First-principles data

HSE06 hybrid DFT run on wurtzite-derived Mg2SbN3 (Cmc2_1, no. 36), Sb vacancy (VSb) finished: transition level above valence band (+3/+2) = 0.48 eV, transition level below conduction band (+3/+2) = 2.22 eV, transition level above valence band (+2/+1) = 0.79 eV, transition level below conduction band (+2/+1) = 1.91 eV, transition level above valence band (+1/-1) = 2.28 eV, transition level below conduction band (+1/-1) = 0.42 eV
DD-RSH-CAM run on monoclinic gallium sesquisulfide, S on the Ga site (SGa), site 4a at 0 0.07 0 finished: transition level above valence band (+3/+2) = 0.43 eV, transition level below conduction band (+3/+2) = 3.09 eV, transition level above valence band (0/-1) = 1.33 eV, transition level below conduction band (0/-1) = 2.20 eV, transition level above valence band (-1/-3) = 2.45 eV, transition level below conduction band (-1/-3) = 1.08 eV
r2SCAN meta-GGA run on amorphous Zr33.33O66.67 (at.%), Zn interstitial (Zn_i), mean over sites (remark: the same calculation in HSE06 failed its lab check; a learned potential made the glass) finished: transition level above valence band (+2/+1) = 3.47 eV, transition level above valence band (+1/0) = 2.69 eV, transition level above valence band (+2/0) = 3.08 eV
DD-RSH-CAM run on AgMgInF6 (P4_2nm, no. 102), F vacancy (VF), site 4c at 0.17 0.17 0.5 finished: transition level above valence band (+1/-1) = 5.22 eV, transition level below conduction band (+1/-1) = 2.10 eV
HSE06 hybrid DFT run on Dy2O3 (dysprosium(III) oxide) (Ia-3, no. 206), C replacing O (CO) (remark: 4f levels left out) finished: transition level above valence band (+4/+3) = 2.59 eV, transition level below conduction band (+4/+3) = 2.89 eV, transition level above valence band (+3/+2) = 2.61 eV, transition level below conduction band (+3/+2) = 2.87 eV, transition level above valence band (+2/+1) = 3.12 eV, transition level below conduction band (+2/+1) = 2.36 eV
HSE06 hybrid DFT run on BaMg5Bi4 (P-3m1, no. 164), Al replacing Mg (AlMg), site 2d at 1/3 2/3 0.2 finished: transition level above valence band (+1/0) = 0.59 eV, transition level below conduction band (+1/0) = 0.00 eV
HSE06 hybrid DFT run on K8At5Br3 (R-3m, no. 166), H interstitial (H_i) (remark: further charges may be stable) finished: transition level above valence band (+1/-1) = 2.23 eV, transition level below conduction band (+1/-1) = 1.79 eV
HSE06 hybrid DFT run on Zn7P10 (Fdd2, no. 43), O replacing P (OP), site 16b at 0.08 0.25 0.21 finished: transition level above valence band (+1/-1) = 1.59 eV, transition level below conduction band (+1/-1) = 0.53 eV
r2SCAN with HSE06 band edges run on NaErS2 (R-3m), Na on Er's site (remark: 4f levels left out) finished: transition level above valence band (-1/-2) = 0.85 eV, transition level below conduction band (-1/-2) = 2.40 eV
r2SCAN+rVV10 with HSE06 band edges run on beta-gallium(II) sulfide (P6_3/mmc, no. 194), P replacing S (PS) finished: transition level above valence band (0/-1) = 0.56 eV, transition level below conduction band (0/-1) = 1.77 eV
DD-RSH-CAM run on natrotantite (Na2Ta4O11), W replacing Ta (WTa), site 6b at 0 0 0 finished: transition level above valence band (+1/0) = 4.26 eV, transition level below conduction band (+1/0) = 1.94 eV, transition level above valence band (0/-1) = 4.77 eV, transition level below conduction band (0/-1) = 1.43 eV, transition level above valence band (-1/-2) = 5.19 eV, transition level below conduction band (-1/-2) = 1.01 eV
HSE06 hybrid DFT run on wurtzite aluminum nitride, Be–vacancy defect pair (BeAl–VN) finished: transition level above valence band (+2/+1) = 1.59 eV, transition level below conduction band (+2/+1) = 4.01 eV, transition level above valence band (+1/0) = 1.74 eV, transition level below conduction band (+1/0) = 3.85 eV, transition level above valence band (0/-1) = 5.09 eV, transition level below conduction band (0/-1) = 0.51 eV
r2SCAN with HSE06 band edges run on K2LiAlP2 (Ibam, no. 72), H interstitial (H_i) finished: transition level above valence band (+1/-1) = 1.43 eV, transition level below conduction band (+1/-1) = 1.21 eV
r2SCAN with HSE06 band edges run on Aurivillius-phase strontium bismuth niobate (Cmc2_1, no. 36), Bi on the Nb site (BiNb) finished: transition level above valence band (0/-2) = 2.12 eV, transition level below conduction band (0/-2) = 1.51 eV
r2SCAN with HSE06 band edges run on zincblende Ge0.5Si0.5, Si vacancy (VSi) finished: transition level above valence band (-1/-2) = 0.60 eV, transition level below conduction band (-1/-2) = 0.50 eV
r2SCAN+rVV10 with HSE06 band edges run on Al2Se3 (Cc), Se on Al's site, site 4a at 0.03 0.25 0.5 finished: transition level above valence band (-2/-3) = 2.31 eV, transition level below conduction band (-2/-3) = 0.66 eV
PBE0 run on monoclinic hafnium dioxide, Sn–O defect pair (Sn_Hf–O_i) (remark: the host may rearrange around Sn_Hf–O_i(-4)) finished: transition level above valence band (-2/-4) = 5.03 eV
DD-RSH-CAM run on ordered ZnTe0.5Se0.5 (R3m, no. 160), F replacing Te (FTe) finished: transition level above valence band (+1/-1) = 1.57 eV, transition level below conduction band (+1/-1) = 0.43 eV
r2SCAN with HSE06 band edges run on AcSF (P4/nmm, no. 129), Ac vacancy (VAc) (remark: further charges may be stable) finished: transition level above valence band (+1/-1) = 1.31 eV, transition level below conduction band (+1/-1) = 1.60 eV, transition level above valence band (-1/-2) = 1.39 eV, transition level below conduction band (-1/-2) = 1.53 eV, transition level above valence band (-2/-3) = 1.43 eV, transition level below conduction band (-2/-3) = 1.49 eV
r2SCAN with HSE06 band edges run on Ag2VO2(AsO4) (P-1, no. 2), F replacing O (F_O), site 2i at 0.17 1.0 0.26 finished: transition level above valence band (+1/-1) = 1.82 eV, transition level below conduction band (+1/-1) = 1.09 eV
PBE0 run on hexagonal boron nitride, N–N defect pair (NB–NB) finished: transition level above valence band (+2/+1) = 1.27 eV, transition level above valence band (+1/0) = 2.16 eV
HSE06 hybrid DFT run on Ca3Ti2O7 (Cmc21), F on O's site, site 8b at 0.2 0.19 0.52 finished: transition level above valence band (+1/0) = 4.06 eV, transition level below conduction band (+1/0) = 0.00 eV
r2SCAN with HSE06 band edges run on YB3O6 (yttrium metaborate) (Ibam, no. 72), Si replacing B (SiB), site 8j at 0.12 0.31 0 finished: transition level above valence band (+1/-1) = 4.47 eV, transition level below conduction band (+1/-1) = 2.46 eV
r2SCAN+rVV10 with HSE06 band edges run on LiBaAs (P-6m2), Eu on Li's site (remark: further charges may be stable) finished: transition level above valence band (+1/0) = 0.68 eV, transition level below conduction band (+1/0) = 0.54 eV
HSE06 hybrid DFT run on orthorhombic lanthanum gallate (Pnma, no. 62), Ga on the La site (GaLa) finished: transition level above valence band (+2/0) = 0.77 eV, transition level below conduction band (+2/0) = 4.65 eV, transition level above valence band (0/-2) = 3.68 eV, transition level below conduction band (0/-2) = 1.73 eV
HSE06 hybrid DFT run on LaCuOSe (lanthanum copper oxyselenide) (P4/nmm, no. 129), Mg replacing La (MgLa) finished: transition level above valence band (0/-1) = 0.04 eV, transition level below conduction band (0/-1) = 2.68 eV
r2SCAN with HSE06 band edges run on LaSi2P6 (Cmc21), P vacancy, site 4a at 0 0.08 0.72 finished: transition level above valence band (+1/-1) = 0.69 eV, transition level below conduction band (+1/-1) = 0.77 eV, transition level above valence band (-1/-2) = 0.70 eV, transition level below conduction band (-1/-2) = 0.75 eV, transition level above valence band (-2/-3) = 1.14 eV, transition level below conduction band (-2/-3) = 0.32 eV
r2SCAN with HSE06 band edges run on Zn4P6N12S (I-43m), N vacancy (remark: further charges may be stable) finished: transition level above valence band (-2/-3) = 5.76 eV, transition level below conduction band (-2/-3) = 0.07 eV
r2SCAN with HSE06 band edges run on Ag3Cu3P2S8 (P1), Mg on Cu's site, site 1a at 0.49 0.84 0.25 (remark: further charges may be stable) finished: transition level above valence band (+1/-1) = 2.04 eV, transition level below conduction band (+1/-1) = 0.29 eV
HSE06 hybrid DFT run on Ta2O5 (tantalum(V) oxide) (Cm, no. 8), Cl replacing O (ClO), site 2a at 0.59 0 0.37 (remark: further charges may be stable) finished: transition level above valence band (+1/0) = 4.29 eV, transition level below conduction band (+1/0) = 0.35 eV
HSE06 hybrid DFT run on MoTeO6 (R-3, no. 148), Mo self-interstitial (Mo_i) finished: transition level above valence band (+6/+5) = 1.90 eV, transition level below conduction band (+6/+5) = 0.97 eV
r2SCAN with HSE06 band edges run on Nb2O2(SO4)3 (Pna2_1, no. 33), F replacing O (FO), site 4a at 0.12 0.65 0.23 finished: transition level above valence band (+1/0) = 3.44 eV, transition level below conduction band (+1/0) = 1.31 eV